Computed values

Task: estimate the r²SCAN with HSE06 band edges result for a Se monovacancy in AlZnAsSe [R3m] (Δμ at the growth limit of lowest defect ΔH_f) (remark: further charges may be stable).
Answer: formation energy with Fermi level at valence band top (charge +2) 0.38 eV, formation energy with Fermi level at valence band top (charge +1) 1.54 eV, formation energy with Fermi level at valence band top (charge 0) 2.36 eV, formation energy with Fermi level at valence band top (charge -1) 4.34 eV, formation energy with Fermi level at valence band top (charge -2) 6.18 eV and formation energy with Fermi level at valence band top (charge -3) 9.28 eV

Task: estimate the r²SCAN with HSE06 band edges result for interstitial O in SrAu2O4 [I41/a] (in equilibrium with the phases into which the crystal would decompose) (remark: further charges may be stable).
Answer: formation energy with Fermi level at valence band top (charge 0) 2.46 eV and formation energy with Fermi level at valence band top (charge -2) 9.67 eV

Q: What does r²SCAN with HSE06 band edges give for a Cu-on-Zr substitution in monoclinic ZrO2 [P21/c] (Δμ at the growth limit of lowest defect ΔH_f)?
A: The formation energy with Fermi level at valence band top (charge -3) is 10.48 eV.

Task: estimate the r²SCAN with HSE06 band edges result for F on O's site in Pb3O4 [P42/mbc] (site 8h at 0.09 0.63 0, in equilibrium with the phases into which the crystal would decompose).
Answer: formation energy with Fermi level at valence band top (charge +1) -0.65 eV and formation energy with Fermi level at valence band top (charge -1) 2.83 eV

Q: What does r²SCAN with HSE06 band edges give for a Sn-on-Sb substitution in PdCuSbS3 [P212121] (Δμ at the growth limit of lowest defect ΔH_f) (remark: further charges may be stable)?
A: The formation energy with Fermi level at valence band top (charge +1) is 1.02 eV and the formation energy with Fermi level at valence band top (charge -1) is 1.04 eV.

Q: What does r²SCAN with HSE06 band edges give for a Cu monovacancy in SnHgCu2Se3S [Cm] (Δμ at the growth limit of lowest defect ΔH_f)?
A: The formation energy with Fermi level at valence band top (charge 0) is 0.66 eV and the formation energy with Fermi level at valence band top (charge -1) is 0.73 eV.

Task: estimate the r²SCAN+rVV10 with HSE06 band edges result for an O-on-As substitution in Zn2Rb2AsP [P-6m2] (Δμ at the growth limit of lowest defect ΔH_f) (remark: further charges may be stable).
Answer: formation energy with Fermi level at valence band top (charge +1) 1.87 eV, formation energy with Fermi level at valence band top (charge 0) 2.93 eV and formation energy with Fermi level at valence band top (charge -1) 3.86 eV

Task: estimate the r²SCAN with HSE06 band edges result for a F-on-O substitution in tetragonal TaYBa2O6 (lattice site 8h, frac. coords 0.24 0.29 0, in the growth limit where the defect forms most readily) (remark: further charges may be stable).
Answer: formation energy with Fermi level at valence band top (charge +1) -3.39 eV and formation energy with Fermi level at valence band top (charge 0) 1.49 eV

Task: estimate the r²SCAN with HSE06 band edges result for an O monovacancy in AgSrAsO4 [Cmcm] (Wyckoff position 8f (0, 0.25, 0.56), chemical potentials set by the host's decomposition products).
Answer: formation energy with Fermi level at valence band top (charge 0) 1.76 eV

Q: What does r²SCAN with HSE06 band edges give for a Ge-on-Ga substitution in Ga3Ru [P42/mnm] (8j site at (0.35, 0.35, 0.27), most favorable growth conditions for the defect) (remark: further charges may be stable)?
A: The formation energy with Fermi level at valence band top (charge +1) is -0.29 eV and the formation energy with Fermi level at valence band top (charge 0) is 0.50 eV.

Task: estimate the r²SCAN with HSE06 band edges result for interstitial Cu in cerussite (PbCO3) [Pnma] (Δμ at the growth limit of lowest defect ΔH_f).
Answer: formation energy with Fermi level at valence band top (charge +3) -2.78 eV, formation energy with Fermi level at valence band top (charge +2) -2.53 eV, formation energy with Fermi level at valence band top (charge +1) -1.06 eV, formation energy with Fermi level at valence band top (charge 0) 3.17 eV and formation energy with Fermi level at valence band top (charge -1) 6.77 eV

Q: What does r²SCAN with HSE06 band edges give for N on As's site in Hf2RhIrAs2 [Pm] (site 1b at 0.12 0.5 0.88, in the growth that favours it most)?
A: The formation energy with Fermi level at valence band top (charge 0) is 5.97 eV, the formation energy with Fermi level at valence band top (charge -1) is 6.18 eV and the formation energy with Fermi level at valence band top (charge -2) is 6.92 eV.

Q: What does r²SCAN with HSE06 band edges give for a N-on-O substitution in Bi2SrO6 [P-31m] (equilibrated with the crystal's decomposition phases) (remark: further charges may be stable)?
A: The formation energy with Fermi level at valence band top (charge +2) is 2.15 eV, the formation energy with Fermi level at valence band top (charge +1) is 3.62 eV, the formation energy with Fermi level at valence band top (charge 0) is 5.38 eV and the formation energy with Fermi level at valence band top (charge -1) is 8.84 eV.

Q: What does r²SCAN with HSE06 band edges give for Mn on Y's site in YAl7N8 [Cm] (in the growth that favours it most) (remark: Its formation energy is below zero at every Fermi level, so either the crystal takes up this defect in bulk, or a competing phase that would limit it isn't listed)?
A: The formation energy with Fermi level at valence band top (charge +2) is -4.23 eV, the formation energy with Fermi level at valence band top (charge +1) is -2.96 eV and the formation energy with Fermi level at valence band top (charge -1) is 1.52 eV.

Q: What does r²SCAN with HSE06 band edges give for a Zr-on-Hf substitution in Hf3N4 [C2/m] (4i site at (0.23, 0, 0.73), under the growth conditions most favorable for the defect)?
A: The formation energy with Fermi level at valence band top (charge 0) is 0.20 eV.

Q: What does r²SCAN+rVV10 with HSE06 band edges give for C on As's site in In2AlAs3 [I-4m2] (site 4f at 0 0.5 0.57, in the growth that favours it most)?
A: The formation energy with Fermi level at valence band top (charge 0) is 2.56 eV and the formation energy with Fermi level at valence band top (charge -1) is 2.60 eV.